DFT results

Crystal & Functional & Remark & Computed electronic band gap of the slab model [eV] \\
\hline
amorphous SiO2/largely crystalline HfO2 with a mixed oxide layer of 50% B and 50% Zr & r²SCAN with HSE06's opening & a learned potential made the glass & 5.081 \\
amorphous SiO2/largely crystalline HfO2 with a mixed oxide layer of 75% Ca and 25% Ti & r²SCAN with HSE06's opening & a learned potential made the glass & 4.529 \\